DFT results

compound	space group	functional	result
Pd2Ge	P63/mmc	PET-OMat-S (machine-learned potential)	conventional cell volume (Z = 2) 91.97 Å³; volume per atom 15.33 Å³
HfZrTi2S8	P422	DFT-PBEsol	conventional cell volume 227.2 Å³; number of formula units Z 1; volume per atom 18.93 Å³